L10 FePt by DFT-PBE → total spin moment 3.3 μB/formula unit
Co$_3$PtNiSi$_5$ in #99 by DFT-r2SCAN (remark: another spin order may be lower) → total spin moment 2.55 μB/formula unit
Mo$_3$Cr$_3$Pb$_2$ in #155 by DFT-r2SCAN (remark: doubtful; another spin order may be lower) → total spin moment 6.10 μB/formula unit
NaNpP$_2$O$_7$ in #5 by r2SCAN+U → total spin moment 4.00 μB/formula unit
In$_2$SnO$_2$ in #147 by r2SCAN+rVV10 → total spin moment 0.00 μB/formula unit
TbPd2Cu3 in P6/mmm by DFT-r2SCAN (remark: 4f moments left out) → total spin moment 0.00 μB/formula unit
Mn2FeAl in F-43m by DFT-HSE06 (remark: another spin order may be lower) → total spin moment 11.17 μB/formula unit
CuSeO$_3$ in #11 by DFT-r2SCAN (remark: other calculations of this phase find no net moment) → total spin moment 0.89 μB/formula unit
Cu$_2$ZnIn$_2$S$_5$ in #20 by DFT-HSE06 → total spin moment 0.00 μB/formula unit
BaLaCu$_2$O$_4$ in #51 by PBE0 → total spin moment 0.00 μB/formula unit
Cs$_3$PtGe$_4$ in #59 by r2SCAN+rVV10 → total spin moment 0.00 μB/formula unit
inverse Heusler Mn$_2$CoAl by r2SCAN+rVV10 → total spin moment 8.03 μB/formula unit